Calculated properties

Crystal, Space group, Functional, States at the Fermi level [per eV per atom]
Sc3Mg3Rh2, P-62m, r2SCAN, 0.62
Mg3Rh2IrSn3, P-62m, r2SCAN, 0.41
ZrCoRu2B, P4/mmm, r2SCAN, 0.42
V12Al3Sb, Pmmm, r2SCAN, 1.22
HfTa2Se4S2, Pm, r2SCAN+rVV10, 0.21
UB4, P4/mbm, r2SCAN, 0.11
Ba3AmTa2O9, P-3m1, r2SCAN, 0.22
Pd13Au3, Amm2, r2SCAN, 1.28